NaBaPO4 in #82
functional: GGA-PBE
mass per unit volume: 3.76 g/cm^3
atomisation energy per atom: 5.24 eV/atom
experiment: NaBaPO4 (phase not stated): density 4.27 g/cm³ (Eu-doped)

Nb3MoN4 in #187
functional: PET-OMat-S (machine-learned potential)
remark: without LO-TO splitting
highest Γ-point phonon frequency: 633 cm⁻¹